DFT results

HfBe [Cmcm, #63], (110) surface plane, terminated by Hf over Be / DFT (r2SCAN) / surface energy: 2.36 J m⁻²
rock-salt lead telluride [Fm-3m, #225], (311) surface plane / DFT (r2SCAN) / surface energy: 0.30 J m⁻²
MgZnO2 [I-42d, #122], (102) surface plane, terminated by MgZnO2 over MgZnO2 / DFT (r2SCAN) / surface energy: 1.35 J m⁻²
tetragonal tungsten bronze Ba3Ta5O15, (100) surface plane, terminated by TaO (out of TaO2) over O (out of TaO2), Ba, O, O, TaO, O, O, BaTaO, O, O, TaO, O, O, Ba and TaO2 / DFT (r2SCAN) / surface energy: 1.47 J m⁻²
Ni8Pd [I4/mmm, #139], (301) surface plane, terminated by Ni8Pd over Ni8Pd / DFT (r2SCAN) / surface energy: 1.97 J m⁻²
cadmium oxide [Pm-3n, #223], (110) surface plane, film thickness 8.8 Å / DFT (PBEsol) / surface energy: 0.52 J m⁻² [lab value: CdO (Fm-3m): mean surface energy = 0.5 J/m² (rough surface enthalpy from heat of dissolution of powder, heat of solution calorimetry)]
Hf5Ga [Cmmm, #65], (010) surface plane, film thickness 19.6 Å / DFT (r2SCAN) / surface energy: 2.07 J m⁻²
Hf2TiNi9 [R-3m, #166], (10-11) surface plane, non-spin-polarized / DFT (r2SCAN) / surface energy: 2.57 J m⁻²